rhombohedral YNaPo2 [No. 166] was studied in GGA-PBEsol, where its cell volume (hexagonal axes, 12 atoms) equals 394.9 Å³.

triclinic Mo2CuZnO8 [No. 2] was studied in MACE-MPA-0 (machine-learned potential), where its cell volume V equals 149.1 Å³ and its number of atoms in the cell equals 12.

tetragonal ZrSbAs [No. 129] was studied in r²SCAN, where its unit cell volume equals 134.4 Å³ and its number of atoms in the cell equals 6.

Within GGA-PBEsol, CaMgHg2Zn3S7 [Cm] is found to have a conventional cell volume (Z = 2) of 635.8 Å³ and a volume per atom of 22.71 Å³.

Within GGA-PBEsol, anti-Ruddlesden–Popper Bi2Ca4O is found to have a unit-cell volume (14 atoms) of 360.5 Å³ and a volume per atom of 25.75 Å³.

Within r2SCAN+rVV10, C10H10Br8N2Sn [P-1] is found to have a cell volume (Z = 1) of 492.9 Å³ and a volume per atom of 15.90 Å³.

Within r2SCAN+U, Co2VO5 [C2/c] is found to have a unit cell volume of 370.9 Å³ and a number of formula units Z of 4.

cubic AlAg [No. 227] was studied in r²SCAN, where its volume of the unit cell (Z = 16) equals 527.6 Å³.

Within r²SCAN, cubic ThNd6Se8 [No. 225] is found to have a unit-cell volume (Z = 4) of 1685 Å³ and a volume per atom of 28.08 Å³.

MgRhNiIn [F-43m] was studied in rVV10, where its unit-cell volume equals 252.4 Å³ and its number of formula units Z equals 4.

Within LDA, cubic V4TiHf [No. 216] is found to have a volume of the conventional unit cell (24 atoms) of 349.5 Å³ and a volume per atom of 14.56 Å³.

cubic AlMo6Si [No. 200] was studied in GGA-PBE, where its conventional cell volume equals 120.5 Å³ and its number of atoms in the cell equals 8.